Calculated properties

We ran Boltzmann equation in r2SCAN on Mg5Ga6O14 (Pmma, No. 51) (temperature: 300) and found that its mean lattice thermal conductivity in r2SCAN at 300 K is 14.0 W/(m K), its mean width of the phonons, as a share of their frequency, at 300 K by the Boltzmann equation in r2SCAN is 1.14 % and its share of the lattice thermal conductivity that is tunnelling between modes at 300 K by the Boltzmann equation in r2SCAN is 5.39 %.